Computed values

| compound | symmetry | functional | result |
|---|---|---|---|
| Mn2MgK3F9 | P4/mmm | r²SCAN | total magnetic moment 0.00 μB per formula unit |
| InMo3Te3 | P63/m | r2SCAN+rVV10 | magnetic moment 0.00 μB per formula unit |
| BiGdSe3 | R3m | r2SCAN+rVV10 | net moment per formula unit 0.00 μB |
| Al3CuMgSb4 | P-43m | r2SCAN+rVV10 | total magnetic moment 0.00 μB/formula unit |
| As2TeSe2 | Cm | r2SCAN+D4 | total magnetic moment 0.00 μB per formula unit |
| BiNaCs2I6 | Fm-3m | r2SCAN+rVV10 | magnetic moment per formula unit 0.00 μB |
| Fe3Mn4CaO12 | Im-3 | r2SCAN+U | net magnetic moment 24.0 μB per formula unit |
| SnTi5Zn4O16 | Cm | r2SCANh | magnetic moment 0.00 μB/formula unit |